CsHf11Bi3 (space group C2/m) | r2SCAN+rVV10 | total magnetic moment per formula unit: 0.00 μ_B
copper peroxide (space group Fd-3m) | DFT-r2SCAN (remark: another spin order may be lower) | net magnetic moment: 0.99 μB per formula unit
NiCu (space group P3m1) | DFT-PBEsol | total spin moment: 0.41 μB/formula unit
Zr4Pd3CuSn4 (space group P-43m) | DFT-r2SCAN | net magnetic moment: 0.00 μB per formula unit
Cu2MgSnSe4 (space group Pmn21) | DFT-r2SCAN | total magnetic moment: 0.00 μB per formula unit
IrCo2Ni2Al5 (space group P4mm) | DFT-r2SCAN (remark: another spin order may be lower) | total magnetic moment: 1.45 μB/formula unit
Li5ZnSnSb (space group P-6m2) | r2SCAN+rVV10 | net magnetic moment: 0.00 μB per formula unit
PbGe51 (space group P1) | r2SCANh | total magnetic moment: 0.00 μB per formula unit
alpha-Fe6Ga5 | DFT-r2SCAN | total spin moment per formula unit: 14.83 μB
BaY2Bi2O (space group P4/mmm) | r2SCAN+rVV10 | magnetic moment: 0.00 μB per formula unit
KGeP (space group R3m) | HSE06+D3 | total magnetic moment: 0.00 μB per formula unit
Li2IBr (space group R-3m) | DFT-r2SCAN | magnetic moment: 0.00 μB/formula unit
MgReB (space group Fddd) | DFT-r2SCAN | total magnetic moment per formula unit: 0.00 μ_B
C2H9Cl2NNiO4 (space group P2_1) | r2SCAN+U+rVV10 | magnetic moment per formula unit: 2.00 μB
Mg3Al2Se6 (space group R3) | DFT-r2SCAN | net magnetic moment: 0.00 μB/formula unit
Ca2TiSnO6 (space group P2_1/c) | DFT-r2SCAN | total spin moment: 0.00 μB per formula unit
Hf5Ru3 (space group P4/mmm) | DFT-r2SCAN | net moment: 0.00 μB/formula unit
molybdenum diphosphide (space group Cmc2_1) | DFT-r2SCAN | net moment: 0.00 μB/formula unit
RbAg2NbS4 (space group C2/m) | DFT-r2SCAN | M_tot: 0.00 μB per formula unit
RhSF (space group P2/m) | DFT-r2SCAN | total magnetic moment: 0.00 μB/formula unit
Ca3TiCAs2 (space group P-6m2) | optB88-vdW (remark: another spin order may be lower) | magnetic moment: 1.14 μB/formula unit
YScNi2Sb2 (space group P-4m2) | DFT-r2SCAN | net magnetic moment: 0.00 μB per formula unit
LaNi2Si2 (space group I4/mmm) | DFT-r2SCAN | net moment per formula unit: 0.00 μB
Gd2OCl4 (space group P2_1/m) | DFT-r2SCAN | magnetic moment: 0.00 μB/formula unit